Computed values

SrSbH (space group P1) by PET-OMat-S (machine-learned potential) → unit-cell volume (Z = 2) 155.7 Å³, volume per atom 25.95 Å³
Ho6Ga2Al (space group Immm) by r²SCAN → unit cell volume 942.8 Å³, number of atoms in the cell 36, volume per atom 26.19 Å³
YGaN2 (space group P4/mmm) by AM05 → cell volume (4 atoms) 49.82 Å³, volume per atom 12.46 Å³
AcPdGe2 (space group Immm) by r²SCAN → unit cell volume 714.9 Å³, number of atoms in the cell 32
Sr2Ga2Bi (space group Cmmm, no. 65) by r²SCAN+SOC → volume of the unit cell (10 atoms) 295.0 Å³
FeCo3 (space group Pmmn, no. 59) by PBEsol → volume of the unit cell 164.1 Å³, number of atoms in the cell 16
zinc orthogermanate (space group R-3, no. 148) by r²SCAN+rVV10 → unit cell volume (hexagonal axes, Z = 18) 1657 Å³
titanium(IV) oxide (space group Pna21, no. 33) by PBEsol → unit cell volume (12 atoms) 289.3 Å³
LaCoAg (space group Pmma, no. 51) by r²SCAN → unit-cell volume (Z = 2) 136.9 Å³, volume per atom 22.82 Å³
CsCl-type CdLa by PET-MAD-S 1.6 (machine-learned potential) → unit cell volume 60.18 Å³, number of atoms in the cell 2
Cs2InCrCl6 (space group Fm-3m, no. 225) by r²SCAN+U+rVV10 → unit cell volume (Z = 4) 1166 Å³, volume per atom 29.14 Å³
Zn2TiON2 (space group Cmc21) by HSE06+D3 → cell volume (Z = 4) 284.2 Å³
K2Zn2(SO4)3 (space group P213) by r²SCAN → volume of the unit cell 975.8 Å³, number of atoms in the cell 76
TaAs4 (space group C2/c, no. 15) by r²SCAN+rVV10 → volume of the conventional unit cell (Z = 4) 413.4 Å³
Si3GeO8 (space group C2, no. 5) by rigid-ion Morse (force field) → volume of the unit cell (24 atoms) 347.7 Å³, volume per atom 14.49 Å³
Li5Ni3N3 (space group P-62m, no. 189) by r²SCAN → unit cell volume (Z = 1) 125.0 Å³, volume per atom 11.36 Å³